R-3m BaTiF6(01-12) on R3m GeTe(11-20)
functional: r²SCAN+rVV10
interface separation energy: 0.24 J/m2
minimum distance across the interface d_min: 2.33 Å
interface dipole: -0.01 eV

film of Pb2ZrTiO6(110) [I4mm] [perovskite (100)] on CuScO2(11-20) [P6_3/mmc]
functional: r²SCAN+rVV10
interface separation energy: 1.91 J/m2
minimum distance across the interface d_min: 2.22 Å
interface dipole: 0.15 eV